Simulation summary

formula  symmetry  method  result
Ru2Ni  Pnma  vdW-DF2  near-Fermi-level density of states (DOS, window half-width ≈ 0.4 eV) 1.215 states/eV per atom
hexagonal K6InS4Cl  P6_3mc  r2SCAN+rVV10  average Bader charge of K 0.81 e; average Bader charge of In 1.22 e; average Bader charge of S -1.31 e; average Bader charge of Cl -0.84 e